Calculated properties

Within r²SCAN, Zr11Ir4Zn9 in Cmmm is found to have a computed energy gap including spin-orbit interaction of 0.00 eV.
Fe2O7V2 in C2/m was studied in HSE06, where its largest unsigned sphere-projected magnetic moment among iron sites equals 3.46 μ_B.
Within r²SCAN, O8PRbSb2 in C2/c is found to have a magnetization M of 0.00 μB per atom.
Hf5VSi4 in P4/m was studied in r²SCAN (remark: metallic, and in good metals electrons carry most of the heat), where its Pugh ratio (K/G) equals 1.37, its speed of sound (longitudinal) equals 5.42 km s⁻¹, its shear sound velocity equals 3.29 km s⁻¹, its average sound speed v_avg equals 3.64 km s⁻¹, its T_Debye equals 419 K and its minimum lattice thermal conductivity κ_min equals 1.0 W m⁻¹ K⁻¹.
Within r²SCAN, AuPd12Pt3 in P4/mmm is found to have a formation energy per atom of -0.03 eV/atom.
Within r²SCAN, MnPtRh3 in P2_1/m is found to have a Vzz(Mn) of -1.06 ×10²¹ V/m², an EFG asymmetry parameter η at the Mn site of 0.77, a Mn quadrupolar coupling constant CQ (absolute value) of 8.43 MHz and a highest Mn NQR frequency of 2.31 MHz.
Within r2SCAN+rVV10, Pt3RhSe8 in R-3m is found to have a density of states at the Fermi energy including spin-orbit interaction of 0.31 per eV per atom.
A neutral N interstitial in TaMoCN in P3m1 (32-atom cell) was studied in LDA, where its density of states N(E) averaged over approximately EF ± 0.4 eV equals 0.329 states/eV per atom.
Within PBEsol+DMFT, Fe3Ir2Ni6Pd in Pmm2 is found to have a max. long-lived d moment (PM state) of 2.620 μ_B and a largest instantaneous d-electron local moment of 2.809 μ_B.
Within r²SCAN, H13LiMg4Ru2 in P6_3/mmc is found to have a bulk modulus of 67 GPa.
antiperovskite AlNTi3 was studied in r²SCAN, where its average volume per atom equals 14.0 Å³/atom.
Mo2NiW2 in P1 was studied in EAM (force field) (remark: without LO-TO splitting), where its highest optical phonon frequency at Γ equals 248 cm⁻¹.
FeNiPt in Cmcm was studied in r²SCAN, where its maximum local moment m_max equals 3.28 μ_B, its magnetic polarization J equals 1.33 T, its magnitude of the spin polarization at the Fermi level equals 49 % and its energy gain of the FM state over the most stable alternative spin configuration equals 70 meV per magnetic atom.
CoZn11Zr in C2/m was studied in r²SCAN, where its unscreened plasma frequency equals 4.07 eV, its root-mean-square Fermi velocity equals 5.29 ×10⁵ m/s, its ρλ equals 18.1 ×10⁻¹⁶ Ω m², its plasma frequency along the direction where it is lowest equals 3.53 eV, its Drude plasma energy (maximum over directions) equals 4.81 eV and its product of resistivity and electron mean free path along the most favourable axis equals 14.1 ×10⁻¹⁶ Ω m².
Within r2SCAN with spin–orbit coupling, MnRh3Ti2 in Cmmm is found to have a magnetization due to electron spin of 0.60 T.
Within r²SCAN, O24P6SbTa3 in R3 (remark: signs depend on the cell's orientation) is found to have a lattice-mediated part of the Pockels coefficient r33 of -1.75 pm/V, a lattice-mediated part of the Pockels coefficient r41 of 0.66 pm/V, a lattice-mediated part of the Pockels coefficient r51 of -0.79 pm/V, a lattice-mediated part of the Pockels coefficient r22 of -0.25 pm/V, a lattice-mediated part of the Pockels coefficient r13 of -0.66 pm/V and a lattice-mediated part of the Pockels coefficient r11 of -0.47 pm/V.
Within HSE06, perovskite NiO3Yb in P2_1/c is found to have a computed band gap Eg of 1.09 eV.
Within r²SCAN, Cs2F6Tl in Fm-3m is found to have an abs(m_spin) on F (SOC) of 0.15 μ_B and a total spin moment M_spin with spin–orbit coupling (SOC) of 0.99 μB per formula unit.
Within r²SCAN, Fe4NbZr3 in P4/mmm is found to have an unscreened plasma frequency of 3.29 eV, a root-mean-square Fermi velocity of 3.49 ×10⁵ m/s, a ρλ of 17.0 ×10⁻¹⁶ Ω m², a plasma frequency along the direction where it is lowest of 2.99 eV, a Drude plasma energy (maximum over directions) of 3.43 eV and a product of resistivity and electron mean free path along the most favourable axis of 15.7 ×10⁻¹⁶ Ω m².
Within LDA (VWN), hcp Ar in P63/mmc (remark: doubtful: it includes the strain energy of another functional's geometry) is found to have a structural energy difference ΔE relative to the fcc phase of -0.48 meV per atom.
O14Sr5V3 in P6_3/m (at 300 K) was studied in r²SCAN, where its median heat-carrier MFP equals 4.9 nm, its median speed of heat-carrying phonons equals 2.7 km s⁻¹ and its median τph (heat carriers) equals 2.1 ps.
Al2CrCuPt2Ti2 in P-4m2 was studied in r²SCAN, where its Cr quadrupolar coupling constant CQ (absolute value) equals 4.83 MHz, its highest Cr NQR frequency equals 2.42 MHz, its Vzz(Al) equals -0.92 ×10²¹ V/m², its EFG asymmetry parameter η at the Al site equals 0.65, its Al quadrupolar coupling constant CQ (absolute value) equals 3.27 MHz and its highest Al NQR frequency equals 0.918 MHz.
Within HSE06+D3, As2PbSi in I-42d is found to have a magnetization M of 0.00 μB per atom.
Ba2BiNSr in P4/mmm was studied in r2SCAN+rVV10, where its Pugh ratio (K/G) equals 1.34, its speed of sound (longitudinal) equals 3.76 km s⁻¹, its shear sound velocity equals 2.30 km s⁻¹, its average sound speed v_avg equals 2.54 km s⁻¹, its T_Debye equals 239 K and its minimum lattice thermal conductivity κ_min equals 0.46 W m⁻¹ K⁻¹.